{"formula": "NiY6I10", "sg": "P-1", "xc": "r2SCAN+rVV10", "enthalpy of formation [eV atom⁻¹]": -1.41}
{"formula": "Co3Ni", "sg": "Pm-3m", "case": "cell parameters taken from MoCo3", "xc": "r2SCAN+SOC", "D(E) averaged from about 0.2 eV below to about 0.2 eV above EF [states/eV per atom]": 0.735, "largest atomic spin magnetic moment [μ_B]": 1.974, "largest orbital moment magnitude on any atom [μ_B]": 0.076}
{"formula": "SnLa6P2Se3", "sg": "C2/m", "xc": "r2SCAN+rVV10", "ε″ (interband, 3 eV)": 7.1, "ε″ (interband, 5 eV)": 7.4}
{"formula": "Fe3CoPdNi", "sg": "P4mm", "xc": "r²SCAN", "D(E) averaged from about 0.2 eV below to about 0.2 eV above EF [states/eV per atom]": 0.898, "spin polarization P close to the Fermi level [%]": -74.42, "largest atomic spin magnetic moment [μ_B]": 3.116}
{"formula": "La3AlVS7", "sg": "P63", "xc": "r²SCAN", "gravimetric heat capacity at constant volume (298 K) [J g⁻¹ K⁻¹]": 0.377}
{"formula": "P-4m2 AlInP2(112) [zincblende (110)] on I-42d AgInS2(110), fit 2", "xc": "r2SCAN+rVV10", "separation work [J m-2]": 1.55, "shortest interfacial contact distance [Å]": 2.28, "interface dipole [eV]": -0.20}
{"formula": "SnBa2F8", "sg": "C2/m", "xc": "r²SCAN", "density-of-states mass of conduction electrons [m₀]": 0.79, "effective density of states at the conduction band edge at room temperature [cm⁻³]": 1.8e+19, "energy separation between the two lowest conduction bands [eV]": 3.06, "mh [m₀]": 3.0, "mh* (DOS) [m₀]": 12, "valence band effective density of states Nv at room temperature [cm⁻³]": 1e+21}
{"formula": "Ga2Au4Ag", "sg": "C2/m", "xc": "r²SCAN", "electric field gradient Vzz at Ag [×10²¹ V/m²]": 3.69, "electric field gradient Vzz at Ga [×10²¹ V/m²]": 8.25, "asymmetry parameter η of the Ga EFG tensor": 0.42, "abs(CQ) for Ga [MHz]": 34.1, "max. NQR freq. (Ga) [MHz]": 17.6}
{"formula": "Sn2Cd2MgSe5", "sg": "Cm", "case": "neutral Se-site vacancy (next to 3 Cd and 3 Mg), supercell size: 30 atoms", "xc": "vdW-DF", "D(E) averaged from about 0.4 eV below to about 0.4 eV above EF [states/eV per atom]": 0.040}
{"formula": "K3Os(SO2)(CN)4·H2O", "sg": "P-1", "xc": "r2SCAN+rVV10", "oxygen 2p occupation number per atom": 4.9, "oxygen 2p band centre (filled states only, valence band top at zero) [eV]": -3.86, "nitrogen 2p occupation number per atom": 3.7, "nitrogen 2p band centre (filled states only, valence band top at zero) [eV]": -3.24, "hydrogen 1s occupation number per atom": 0.4, "hydrogen 1s band centre (filled states only, valence band top at zero) [eV]": -7.64}
{"formula": "SmNd2Na3Te6", "sg": "C2/m", "xc": "r2SCAN+rVV10", "valence-band separation Ev1 − Ev2 [eV]": 0.00}
{"formula": "Fr6At2Br3", "sg": "C2/m", "xc": "r2SCAN+rVV10", "At 6p projected DOS at the Fermi level (states/eV per At atom)": 0.032, "Br 4p projected DOS at the Fermi level (states/eV per Br atom)": 0.018}